DFT results

formula & symmetry & case & method & remark & energy cost of swapping two nearby atoms [eV] \\
\hline
CaY2S4 & Pnma, No. 62 & Ca and Y on each other's sites, charge: 0 & r2SCAN & - & 0.29 \\
SrAl4 & I4/mmm, No. 139 & Al and Sr on each other's sites, charge: 0 & r2SCAN & - & 3.82 \\
6H-Ba3YIr2O9 & - & Ir and Y on each other's sites, charge: 0 & r2SCAN & - & 2.76 \\
rock-salt SrTe & Fm-3m & Sr and Te on each other's sites, charge: 0 & r²SCAN+rVV10 & ends as another defect, in which an exchanged atom lies far from the site that it was given & 10.28 \\
SrTiSi2O7 & Cmcm, No. 63 & Si and Ti on each other's sites, charge: 0 & r2SCAN & - & 2.58 \\
rhombohedral B13C2 & - & B and C on each other's sites, charge: 0 & r2SCAN & - & 0.45 \\